Calculated properties

Cr3 La2 Si1 in P6₃/mmc; DFT (r2SCAN); cell volume (12 atoms): 233.8 Å³; volume per atom: 19.48 Å³